Calculations on Au3Ag4 in No. 139 with r²SCAN yield a cell volume of 245.9 Å³ and a number of atoms in the cell of 14.

With r²SCAN, we obtain for RbHgI3 in No. 2 a cell volume (10 atoms) of 597.8 Å³ and a volume per atom of 59.78 Å³.

Calculations on HgTe in No. 216 with revPBE+D3(BJ) yield a cell volume (Z = 4) of 278.5 Å³ and a volume per atom of 34.81 Å³.

With SevenNet-0 (machine-learned potential), we obtain for FeCoNi in No. 107 (remark: doubtful: it relaxed to a cell whose proportions differ from the given one's by over 8%) a cell volume of 65.36 Å³, a number of atoms in the cell of 6 and a volume per atom of 10.89 Å³.

With r²SCAN, we obtain for NaLiSn4Cl10 in No. 97 a cell volume (32 atoms) of 842.3 Å³.

With r²SCAN, we obtain for Be3WN4 in No. 26 a cell volume (Z = 2) of 139.0 Å³ and a volume per atom of 8.690 Å³.

Calculations on MnSb4 in No. 2 with GGA-PBEsol yield a cell volume of 129.5 Å³ and a number of formula units Z of 1.

Calculations on Sr2GaNbO6 in I4/m with HSE yield a cell volume of 244.6 Å³ and a number of formula units Z of 2.

With SCAN, we obtain for Mg4AuIn in I422 a cell volume of 254.0 Å³ and a number of atoms in the cell of 12.

Calculations on InS3 in No. 1 with rVV10 yield a cell volume of 206.5 Å³ and a number of formula units Z of 2.

Calculations on ZnTi2GeS6 in Pmn21 with r2SCAN+rVV10 yield a cell volume of 415.4 Å³ and a number of formula units Z of 2.

Calculations on BaCaHf2O6 in No. 99 with vdW-DF-cx yield a cell volume of 141.5 Å³ and a number of formula units Z of 1.

Calculations on Sc3InN4 in No. 166 with GGA-PBEsol yield a cell volume (hexagonal axes) of 276.9 Å³ and a number of formula units Z of 3.

Calculations on Mg2Hg in No. 62 with r2SCAN+rVV10 yield a cell volume (12 atoms) of 246.4 Å³ and a volume per atom of 20.53 Å³.

With r2SCAN+D3(BJ), we obtain for KBC in No. 194 a cell volume (6 atoms) of 68.10 Å³.

With revPBE0, we obtain for In3AlAs4 in No. 6 a cell volume of 218.4 Å³, a number of formula units Z of 1 and a volume per atom of 27.30 Å³.

Calculations on CrRu4NbN6 in No. 164 with PET-OMat-S (machine-learned potential) yield a cell volume of 117.0 Å³, a number of atoms in the cell of 12 and a volume per atom of 9.750 Å³.

Calculations on CrB-type YCo with MS-B86bl yield a cell volume of 161.2 Å³ and a number of atoms in the cell of 8.

With r2SCAN+U, we obtain for CuZrTiO5 in No. 19 a cell volume (Z = 4) of 355.2 Å³.

With GGA-PBEsol, we obtain for Ta4WN5 in No. 187 a cell volume of 105.1 Å³, a number of formula units Z of 1 and a volume per atom of 10.51 Å³.

Calculations on LiCeBi2 in No. 129 with r²SCAN yield a cell volume (Z = 2) of 222.8 Å³.

With DFT-LDA, we obtain for Ti2S3Se in No. 8 a cell volume of 220.4 Å³ and a number of atoms in the cell of 12.

With r2SCAN+rVV10, we obtain for LaTh3C4 in No. 8 a cell volume (16 atoms) of 332.5 Å³.

Calculations on CdSc2S4 in Fd-3m with GGA-PBE yield a cell volume of 1266 Å³, a number of formula units Z of 8 and a volume per atom of 22.61 Å³.